DFT-LDA gives scandium tantalate (space group Cmmm) (remark: doubtful) a mean electron mass of 0.82 m_e.
hybrid DFT (HSE06) predicts that PdF3 (space group P321) has a mean electron mass of 0.93 m_e.
vdW-DF-cx predicts that K2NiF4-type strontium orthostannate (space group I4/mmm) (under 6 GPa) has a mean electron mass of 0.36 m_e.
DFT (r2SCAN) predicts that AgGeO5Ta (space group C2/c) has a mean electron mass of 0.68 m_e.
r2SCAN+rVV10 predicts that C7H17NO2Si (space group P21) has a mean electron mass of 4.50 m_e.
r2SCAN+rVV10 gives AcLuTe3 (space group Cmcm) a mean electron mass of 0.46 m_e.
r2SCAN+rVV10 predicts that C14H18O3 (space group P1) has a mean electron mass of 7.20 m_e.
vdW-DF2 gives PbTiAs2O8 (space group C2/m) a mean electron mass of 1.17 m_e.